Calculated properties

Task: estimate the PBEsol+D4 result for LiICl<sub>2</sub> [No. 194].
Answer: unit-cell volume 204.5 Å³ and number of atoms in the cell 8

Q: What does r2SCAN meta-GGA give for AuSn2Te3 [Immm]?
A: The conventional cell volume (12 atoms) is 343.8 Å³.

Task: estimate the MACE-MPA-0 (machine-learned potential) result for Co2ZrSn2 [I4/mmm].
Answer: unit cell volume 182.4 Å³ and number of formula units Z 2

Q: What does r2SCAN meta-GGA give for Bi<sub>4</sub>PtPd<sub>3</sub>Lu<sub>4</sub> [No. 215]?
A: The conventional cell volume is 288.9 Å³ and the number of formula units Z is 1.

Task: estimate the r2SCAN meta-GGA result for Mo<sub>2</sub>TiSi<sub>2</sub>C<sub>5</sub> [No. 156].
Answer: conventional cell volume 118.5 Å³, number of atoms in the cell 10 and volume per atom 11.85 Å³

Task: estimate the r2SCAN0 result for Ba2Cu3O4Cl2 [I4/mmm].
Answer: cell volume V (22 atoms) 421.7 Å³ and volume per atom 19.17 Å³

Task: estimate the HISS result for Au<sub>2</sub>Rb<sub>2</sub>Cs<sub>2</sub>HCl [No. 10].
Answer: cell volume (Z = 1) 328.0 Å³

Q: What does DFT (PBEsol) give for AuAgBa<sub>2</sub>As<sub>2</sub> [No. 187]?
A: The volume of the conventional unit cell is 159.6 Å³ and the number of atoms in the cell is 6.

Q: What does revPBE give for NiFeW<sub>4</sub>B<sub>4</sub> [No. 12]?
A: The unit-cell volume is 210.5 Å³, the number of atoms in the cell is 20 and the volume per atom is 10.52 Å³.

Task: estimate the r2SCAN meta-GGA result for Mn<sub>8</sub>VHf<sub>3</sub> [No. 156].
Answer: conventional cell volume 185.2 Å³ and number of formula units Z 1

Task: estimate the r2SCAN+U+rVV10 result for Co<sub>8</sub>Mg<sub>3</sub>LiCsSi<sub>16</sub>O<sub>40</sub>F<sub>8</sub> [No. 12].
Answer: cell volume 1959 Å³ and number of atoms in the cell 154

Task: estimate the r2SCAN+D3(BJ) result for Zn<sub>5</sub>HgS<sub>3</sub>Se<sub>3</sub> [No. 156].
Answer: volume of the unit cell 261.7 Å³ and number of atoms in the cell 12

Task: estimate the r2SCAN meta-GGA result for MgHg3SeTe3 [R3m].
Answer: unit cell volume (hexagonal axes) 805.4 Å³, number of formula units Z 3 and volume per atom 33.56 Å³

Task: estimate the r2SCAN+rVV10 result for HgAgBr<sub>3</sub> [No. 8].
Answer: unit cell volume (Z = 2) 277.2 Å³ and volume per atom 27.72 Å³

Task: estimate the r2SCAN meta-GGA result for TcAcO<sub>4</sub>Br [No. 12].
Answer: unit cell volume 593.3 Å³ and number of atoms in the cell 28

Task: estimate the r2SCAN+SOC result for Zn<sub>3</sub>AuTi<sub>4</sub> [No. 123].
Answer: unit cell volume 124.6 Å³, number of atoms in the cell 8 and volume per atom 15.58 Å³

Task: estimate the r2SCAN meta-GGA result for MgVN2 [P63/mmc].
Answer: unit cell volume 72.80 Å³, number of formula units Z 2 and volume per atom 9.100 Å³

Q: What does HSE06 hybrid DFT give for Ta<sub>3</sub>As [No. 223]?
A: The unit-cell volume is 134.5 Å³ and the number of formula units Z is 2.

Task: estimate the r2SCAN+rVV10 result for C10H18Cu2N4O10 [P-1].
Answer: unit cell volume (Z = 1) 389.4 Å³ and volume per atom 8.850 Å³

Task: estimate the r2SCAN+rVV10 result for PdSrCl<sub>6</sub> [No. 216].
Answer: unit cell volume (32 atoms) 821.1 Å³ and volume per atom 25.66 Å³

Task: estimate the HSE06 hybrid DFT result for In<sub>5</sub>NAs<sub>4</sub> [No. 160].
Answer: unit cell volume (hexagonal axes, 30 atoms) 771.3 Å³ and volume per atom 25.71 Å³

Q: What does HSE06 hybrid DFT give for ScCuS2 [R-3m]?
A: The cell volume V (hexagonal axes) is 263.8 Å³ and the number of atoms in the cell is 12.

Task: estimate the r2SCAN meta-GGA result for Zn<sub>2</sub>Gd<sub>2</sub>O<sub>5</sub> [No. 20].
Answer: unit-cell volume (Z = 4) 517.7 Å³ and volume per atom 14.38 Å³

Q: What does DFT (PBE) give for Ni<sub>3</sub>Ta<sub>2</sub>Ti [No. 147]?
A: The unit cell volume is 254.0 Å³ and the number of formula units Z is 3.

Task: estimate the SevenNet-0 (machine-learned potential) result for Ge<sub>2</sub>ZrTiO<sub>6</sub> [No. 107].
Answer: cell volume 271.4 Å³ and number of atoms in the cell 20

Q: What does r2SCAN meta-GGA give for Al<sub>15</sub>Ti<sub>4</sub>Sc [No. 87]?
A: The unit-cell volume is 640.4 Å³ and the number of formula units Z is 2.

Task: estimate the r2SCAN+SOC result for SnGaMg<sub>6</sub> [No. 38].
Answer: unit-cell volume (16 atoms) 345.8 Å³

Q: What does MACE-MPA-0 (machine-learned potential) give for TiZrSe<sub>4</sub> [No. 65]?
A: The cell volume V (12 atoms) is 304.1 Å³.

Q: What does HISS give for CdCaAs [No. 12]?
A: The unit cell volume (Z = 4) is 310.7 Å³.

Task: estimate the optB88-vdW result for Cu<sub>2</sub>La<sub>2</sub>GeSi [No. 99].
Answer: volume of the unit cell 130.4 Å³ and number of formula units Z 1

Task: estimate the HSE06 hybrid DFT result for SrMgO4 [C2].
Answer: cell volume V (12 atoms) 147.3 Å³ and volume per atom 12.28 Å³

Task: estimate the SCAN result for rock-salt vanadium monocarbide [No. 225].
Answer: conventional cell volume (8 atoms) 71.18 Å³